At the GGA-PBEsol level, MnFe₃ (Pm3̄m) (remark: doubtful) shows a unit cell volume (4 atoms) of 41.45 Å³.
At the r²SCAN+D3(BJ) level, Zr₂S₄Br₃Cl (P1) shows a unit cell volume of 257.7 Å³ and a number of formula units Z of 1.
According to PET-MAD-S 1.6 (machine-learned potential), Hf3Nb3CN5 (P2/m) has a unit cell volume of 136.4 Å³ and a number of formula units Z of 1.
At the r²SCAN level, TaPt₅Si (P4/nmm) shows a unit cell volume (14 atoms) of 217.1 Å³.
At the r²SCAN level, strontium pyrotantalate (Sr₂Ta₂O₇) (Cmcm) shows a unit cell volume (Z = 4) of 616.4 Å³.
At the PET-OMat-S (machine-learned potential) level, LuVHg (I4mm) (remark: not the ground state) shows a unit cell volume (6 atoms) of 128.6 Å³ and a volume per atom of 21.43 Å³.
According to r²SCAN+rVV10, Li(CF4)3(PF6) (P-1) has a unit cell volume (46 atoms) of 551.5 Å³.
At the MACE-MPA-0 (machine-learned potential) level, Ni4GeSi (P-6m2) shows a unit cell volume (6 atoms) of 68.59 Å³ and a volume per atom of 11.43 Å³.
According to GGA-PBEsol, ordered MgS₀.₆Se₀.₄ (Cm) has a unit cell volume (20 atoms) of 478.5 Å³.
According to GGA-PBE, rhombohedral germanium monoselenide has a unit cell volume (hexagonal axes) of 143.6 Å³ and a number of atoms in the cell of 6.
At the MS2 level, niobium monosulfide (NbS) (P6̄m2) shows a unit cell volume (2 atoms) of 30.90 Å³.
According to r²SCAN, Ca₄Cu₃Ga (Pm) has a unit cell volume (Z = 1) of 195.4 Å³.
According to r²SCAN, TiWAs₂ (Pmc2₁) has a unit cell volume (8 atoms) of 133.5 Å³.
According to rev-vdW-DF2, InB3N2As2 (Pmm2) has a unit cell volume of 122.0 Å³ and a number of atoms in the cell of 8.
According to r²SCAN, body-centered cubic tantalum metal has a unit cell volume (2 atoms) of 36.09 Å³ and a volume per atom of 18.04 Å³.
According to HSE, aluminium phosphide (AlP) (Aem2) has a unit cell volume of 522.2 Å³, a number of atoms in the cell of 24 and a volume per atom of 21.76 Å³.
According to r²SCAN, RbCrON (I2₁2₁2₁) has a unit cell volume (16 atoms) of 266.4 Å³ and a volume per atom of 16.65 Å³.
According to r²SCAN+rVV10, Ba₂LaBiO₆ (C2/m) has a unit cell volume (Z = 2) of 337.2 Å³.
According to optB86b-vdW, fergusonite lutetium niobate (C2/c) has a unit cell volume of 285.4 Å³ and a number of atoms in the cell of 24.
At the r²SCAN+rVV10 level, NaTlF₄ (I4₁/amd) shows a unit cell volume of 304.1 Å³ and a number of atoms in the cell of 24.
According to GGA-PBEsol, GeSb2Te4 (R-3m) has a unit cell volume (hexagonal axes, Z = 3) of 606.1 Å³ and a volume per atom of 28.86 Å³.
At the revPBE level, face-centered cubic metallic lithium shows a unit cell volume of 84.46 Å³ and a number of atoms in the cell of 4.
According to r²SCAN+rVV10, AgMgInI₆ (R3) has a unit cell volume (hexagonal axes, Z = 3) of 950.4 Å³.
At the PBEsol+D3(BJ) level, CsMgN₃O₆ (R3) shows a unit cell volume (hexagonal axes) of 427.1 Å³ and a number of formula units Z of 3.
At the HSE level, Sr₂Li₂SiGe (P4mm) shows a unit cell volume of 147.2 Å³ and a number of atoms in the cell of 6.
According to GGA-PBEsol, Ca₄AlGa₃Si₄H₄ (P3m1) has a unit cell volume (16 atoms) of 264.8 Å³.
According to HSE, gallium(III) phosphide (GaP) (I4mm) has a unit cell volume (4 atoms) of 72.00 Å³ and a volume per atom of 18.00 Å³.
At the GGA-PBEsol level, BeZn₃S₃Se (P3m1) shows a unit cell volume (Z = 1) of 149.5 Å³.
At the PET-OMat-S (machine-learned potential) level, Cr₃W₆Re₂ (C2/m) shows a unit cell volume of 327.3 Å³ and a number of atoms in the cell of 22.
At the r²SCAN0 level, Cs₂KLuCl₆ (Fm3̄m) shows a unit cell volume (40 atoms) of 1360 Å³.
According to r²SCAN, Pa₂HO₃ (P4̄m2) has a unit cell volume of 80.88 Å³ and a number of formula units Z of 1.
According to PET-MAD-S 1.6 (machine-learned potential), Lu3O4At (P4/mmm) has a unit cell volume of 138.2 Å³, a number of atoms in the cell of 8 and a volume per atom of 17.28 Å³.